| Formula | Space group | Theory | Result |
|---|---|---|---|
| CaCuGe | P-6m2 | PET-OMat-S (machine-learned potential) | conventional cell volume (3 atoms) 60.42 Å³ |
| ZnCsI₃ | P-1 | r2SCAN | conventional cell volume 469.7 Å³; number of atoms in the cell 10; volume per atom 46.97 Å³ |
| wurtzite GaSb | P63mc | SevenNet-0 (machine-learned potential) | conventional cell volume (4 atoms) 120.1 Å³; volume per atom 30.02 Å³ |
| PtPdGe2 | Pmn21 | PBE | conventional cell volume (8 atoms) 133.6 Å³; volume per atom 16.70 Å³ |
| FeK₂Ge₃Se₈ | P2₁ | r2SCANh | conventional cell volume (Z = 4) 1670 Å³ |
| AgYTeSe | Cmm2 | MACE-MPA-0 (machine-learned potential) | conventional cell volume (Z = 4) 439.0 Å³ |
| CoNa₂S₂ | Ibam | PBE | conventional cell volume (Z = 4) 406.4 Å³ |
| Ga₂ZnMg₃Y₂Gd | Amm2 | r2SCAN | conventional cell volume (18 atoms) 407.0 Å³ |
| WV₂TiSi₂ | Pm | PBEsol | conventional cell volume (Z = 1) 82.25 Å³; volume per atom 13.71 Å³ |
| NpMnTlCl₆ | P-31c | r2SCAN+U | conventional cell volume (Z = 2) 571.5 Å³ |
| CSi₃ | Pmmn | r2SCAN | conventional cell volume 118.5 Å³; number of formula units Z 2; volume per atom 14.82 Å³ |
| Pb₄Sc₁₀C₃ | I4/mmm | r2SCAN | conventional cell volume (34 atoms) 679.0 Å³ |
| AuFeSr₂S₄ | Pccm | r2SCAN | conventional cell volume (16 atoms) 425.0 Å³ |
| Bi₃Mn₂BaK | I4/mmm | r2SCAN | conventional cell volume 906.4 Å³; number of atoms in the cell 28 |
| SnNiSm₂O₆ | P2₁/c | r2SCAN+U | conventional cell volume (20 atoms) 246.4 Å³ |
| MoZrHf₂N₄ | P4mm | PET-OMat-S (machine-learned potential) | conventional cell volume (8 atoms) 91.85 Å³ |